{"compound": "CsI2", "space_group": "C2/m", "method": "r2SCAN+rVV10", "E_hull [meV/atom]": 51, "cohesive energy [eV atom⁻¹]": 2.41, "mass density [g/cc]": 3.89, "SOC-corrected formation energy [eV atom⁻¹]": -1.175}
{"compound": "C6H7ClO3", "space_group": "Pnma", "method": "r2SCAN+rVV10", "E_hull [meV/atom]": 224, "cohesive energy [eV atom⁻¹]": 4.71, "mass density [g/cc]": 1.60}
{"compound": "triclinic C₁₄H₁₈N₄Se₂", "space_group": "P1̄, triclinic", "method": "r2SCAN+rVV10", "E_hull [meV/atom]": 187, "cohesive energy [eV atom⁻¹]": 4.62, "mass density [g/cc]": 1.85}
{"compound": "monoclinic GdOs₃O₉", "space_group": "P2₁/m, monoclinic", "method": "DFT-r2SCAN", "E_hull [meV/atom]": 0.0, "cohesive energy [eV atom⁻¹]": 5.79, "mass density [g/cc]": 9.32, "SOC-corrected formation energy [eV atom⁻¹]": -1.647}
{"compound": "monoclinic C₄H₇N₃O", "space_group": "P2₁/c, monoclinic", "method": "r2SCAN+rVV10", "E_hull [meV/atom]": 232, "cohesive energy [eV atom⁻¹]": 4.47, "mass density [g/cc]": 1.49}
{"compound": "orthorhombic KCaPO₄", "space_group": "Pnma, orthorhombic", "method": "DFT-r2SCAN", "E_hull [meV/atom]": 0.0, "cohesive energy [eV atom⁻¹]": 5.40, "mass density [g/cc]": 3.20}
{"compound": "YAuSnSe3", "space_group": "Pnma", "method": "r2SCAN+rVV10", "E_hull [meV/atom]": 43, "cohesive energy [eV atom⁻¹]": 4.35, "mass density [g/cc]": 6.76, "SOC-corrected formation energy [eV atom⁻¹]": -1.053}
{"compound": "monoclinic Fr₂H₂Po", "space_group": "C2/c, monoclinic", "method": "r2SCAN+rVV10", "E_hull [meV/atom]": 0.0, "mass density [g/cc]": 5.74, "SOC-corrected formation energy [eV atom⁻¹]": -0.617}
{"compound": "SrYCuSe3", "space_group": "Pnma", "method": "DFT-r2SCAN", "E_hull [meV/atom]": 0.0, "cohesive energy [eV atom⁻¹]": 4.70, "mass density [g/cc]": 5.37}
{"compound": "monoclinic MgVN₂", "space_group": "P2/c, monoclinic", "method": "DFT-r2SCAN", "E_hull [meV/atom]": 28, "cohesive energy [eV atom⁻¹]": 5.17, "mass density [g/cc]": 4.56}
{"compound": "MgCrVS4", "space_group": "Imma", "method": "DFT-r2SCAN", "E_hull [meV/atom]": 31, "cohesive energy [eV atom⁻¹]": 4.37, "mass density [g/cc]": 3.18}
{"compound": "tetragonal AcOAt", "space_group": "P4/nmm, tetragonal", "method": "r2SCAN+rVV10", "E_hull [meV/atom]": 0.0, "mass density [g/cc]": 8.48, "SOC-corrected formation energy [eV atom⁻¹]": -2.899}
{"compound": "Na5TlO4", "space_group": "Pbca", "method": "DFT-r2SCAN", "E_hull [meV/atom]": 0.0, "cohesive energy [eV atom⁻¹]": 3.22, "mass density [g/cc]": 4.12, "SOC-corrected formation energy [eV atom⁻¹]": -1.335}
{"compound": "orthorhombic Am₃TaO₇", "space_group": "Cmcm, orthorhombic", "method": "DFT-r2SCAN", "E_hull [meV/atom]": 0.0, "cohesive energy [eV atom⁻¹]": 6.45, "mass density [g/cc]": 10.88, "SOC-corrected formation energy [eV atom⁻¹]": -3.325}
{"compound": "triclinic C₁₃H₁₈ClNO", "space_group": "P1̄, triclinic", "method": "r2SCAN+rVV10", "E_hull [meV/atom]": 194, "cohesive energy [eV atom⁻¹]": 4.59, "mass density [g/cc]": 1.35}
{"compound": "monoclinic Na₂PaNp₂Se₆", "space_group": "C2/m, monoclinic", "method": "r2SCAN+rVV10", "E_hull [meV/atom]": 38, "cohesive energy [eV atom⁻¹]": 4.88, "mass density [g/cc]": 6.45, "SOC-corrected formation energy [eV atom⁻¹]": -1.642}